Sc2AlN3 (I4/mmm), +2.25% uniaxial strain along [001] | HSE06 hybrid DFT | mean atomic volume: 10.6 Å3/atom
tetragonal CdBe₄Te₅ (I-4m2, tetragonal) | PET-OMat-S+D3(BJ) (machine-learned potential) | mean atomic volume: 24.0 Å3/atom